First-principles data

Compound	Symmetry	Case	Functional	Remark	Result
HfTiCSb	P-6m2	-	DFT (r2SCAN)	-	permittivity at 633 nm (ε1) -3.4; permittivity at 633 nm (ε2) 20
interface between Au(111) and KCl(001)	-	-	r²SCAN+rVV10 with HSE06 band edges	-	electron barrier 3.84 eV
Cs3Rb2PuF9	P-3m1	-	r²SCAN+U	-	nearest neighbours (Pu–F) 2.16 Å; nearest neighbours (Rb–F) 2.67 Å; nearest neighbours (Cs–F) 2.86 Å
Na6WN4	P63mc	-	hybrid DFT (HSE06)	-	calculated least direct gap 2.68 eV; calculated band gap with spin-orbit coupling 2.68 eV; calculated least direct gap with spin-orbit coupling 2.68 eV
BaMnRuO6	P312	-	hybrid DFT (HSE06)	-	sizes of the largest moments within atomic spheres (Mn) 2.58 μB; sizes of the largest moments within atomic spheres (Ru) 1.00 μB; sizes of the largest moments within atomic spheres (O) 0.14 μB
CaCo2Zn	R3m	-	DFT (r2SCAN)	-	net magnetic moment 0.7 μB per atom
Li4CrTaO6	C2	-	r²SCAN + SOC	-	orbital moments (spins along b, Cr) -0.024 μB
TbPdTl	P-62m	-	DFT (r2SCAN)	-	resistivity at 300 K (a) 89 μΩ cm; resistivity at 300 K (c) 30 μΩ cm
ZrSiSe (zirconium silicon selenide)	P4/nmm	-	HSE06 + SOC	-	undoped conductivity over relaxation time (a, 300 K) 91 ×10¹⁸ per Ω m s; undoped conductivity over relaxation time (a, 600 K) 130 ×10¹⁸ per Ω m s; undoped conductivity over relaxation time (a, 900 K) 180 ×10¹⁸ per Ω m s; undoped conductivity over relaxation time (c, 300 K) 29 ×10¹⁸ per Ω m s; undoped conductivity over relaxation time (c, 600 K) 33 ×10¹⁸ per Ω m s; undoped conductivity over relaxation time (c, 900 K) 38 ×10¹⁸ per Ω m s
AlSiON glass (22.4 at.% Al, 17.6 at.% Si, 42.6 at.% O and 17.4 at.% N)	-	-	r²SCAN+rVV10	a learned potential made the glass	Cahill-Pohl minimum thermal conductivity at 300 K 1.4 W/(m K); Cahill-Pohl minimum thermal conductivity at high temperature 1.9 W/(m K); longitudinal speed of sound 8.14 km/s; transverse speed of sound 4.61 km/s
RbSi	P-62m	-	DFT-PBEsol	-	lowest optical phonon at the zone centre (negative if imaginary) 11.62 cm⁻¹
Ti2CBi	R-3m	-	DFT (r2SCAN)	-	net spin moment (with spin-orbit coupling) 0.31 μB per formula unit
Ra3CaPb2O6	P-3m1	-	DFT (r2SCAN)	-	hole mass (in the ab plane) 2.1 m_e; hole mass (along c) 3.5 m_e
chalcopyrite Ga2AsP	I-42d	-	DFT (r2SCAN)	-	highest phonon frequency 383 cm-1; highest longitudinal phonon frequency at gamma 383 cm-1; mean phonon frequency 216 cm-1; Debye temperature of the mean phonon frequency 414 K; widest phonon gap 68 cm-1; zero point energy 40.2 meV/atom
Nb3Fe8Al	P3m1	-	DFT (r2SCAN)	-	site moments (Al) -0.11 μB
Sn3O4 (tritin tetroxide)	P42/mbc	oxygen-site vacancy (V_O), 8g site at (0.33, 0.83, 0.25)	DD-RSH-CAM	-	transition level above valence band (-1/-2) 2.62 eV; transition level below conduction band (-1/-2) 0.29 eV
LiLuTe2(11-20) surface	R-3m	10.5 Å thick	r²SCAN+SOC	doubtful: it includes the strain energy of another functional's geometry	surface energy 0.7 J/m²
NaCN4H3O	Pmma	-	HSE06+D3	-	calculated smallest direct gap 6.266 eV
Cs3Nb2Br9(10-10) surface	P63/mmc	Br termination above half a layer of Cs and 4 Br	r²SCAN+rVV10	-	surface energy 0.2 J/m²
Zr2Co3Si5	Ibam	-	DFT (r2SCAN)	-	nearest neighbours (Co–Si) 2.16 Å; nearest neighbours (Zr–Si) 2.71 Å
Sc3Rh5Pd2P2	I4/mmm	-	DFT (r2SCAN)	-	states at the Fermi level 0.52 per eV per atom
MgTe/CdTe grown on CdTe(001)	-	-	HSE06 + SOC	-	electron barrier from the first layer into the second -1.01 eV; hole barrier from the first layer into the second -0.663 eV; calculated first layer's gap 2.93 eV; calculated second layer's gap 1.27 eV
BiCuO2	P21/m	-	r²SCAN+rVV10	-	elastic constant (C46) -14.3 GPa
Sr2CuO2F2	I4/mmm	at a temperature of 600 K	DFT (r2SCAN)	-	frequency below which heat is carried (50%) 80 cm-1; frequency below which heat is carried (90%) 263 cm-1
BiHfSbO6(10-10) surface	P-31c	Sb (out of HfSb) termination above half a layer of O, half a layer of O, Hf (out of HfSb) and Bi2O4	DFT (r2SCAN)	-	outer atoms move out from slab middle (Sb) -0.28 Å
CsZr2(AsO4)3	R-3c	-	DFT (r2SCAN)	-	mean Bader basin volume (Cs) 36.2 Å³; mean Bader basin volume (Zr) 10.1 Å³; mean Bader basin volume (As) 7.6 Å³; mean Bader basin volume (O) 17.4 Å³
Hf2NiAs2	P63/mmc	-	DFT (r2SCAN)	-	electrons per atom (filled shells, Hf 5d) 3.2; band centre from the Fermi level (filled shells, Hf 5d) -3.56 eV; electrons per atom (filled shells, Ni 3d) 8.9; band centre from the Fermi level (filled shells, Ni 3d) -2.72 eV; electrons per atom (filled shells, As 4s) 1.5; band centre from the Fermi level (filled shells, As 4s) -12.81 eV
Li2Al2SeS3	C2	-	DFT (r2SCAN)	-	energy above hull 5 meV/atom; cohesive energy 4.13 eV/atom; density 2.45 g/cm³
CaMg3Pd	Cmmm	-	DFT (r2SCAN)	-	mean Bader charge (Ca) 1.30 e; mean Bader charge (Mg) 0.75 e; mean Bader charge (Pd) -3.55 e
Cu6Au2Zn	C2/m	-	DFT (r2SCAN)	-	states at the Fermi level 0.27 per eV per atom
Ba8Bi15NbO48	P312	-	DFT (r2SCAN)	-	density 6.75 g/cm³; energy above competing phases 8 meV/atom; cohesive energy 4.25 eV/atom
YPdSn3	I4mm	-	DFT (r2SCAN)	-	electrons per atom (filled shells, Y 4d) 2.0; band centre from the Fermi level (filled shells, Y 4d) -2.55 eV; electrons per atom (filled shells, Pd 4d) 9.3; band centre from the Fermi level (filled shells, Pd 4d) -4.16 eV; electrons per atom (filled shells, Sn 5s) 1.5; band centre from the Fermi level (filled shells, Sn 5s) -7.61 eV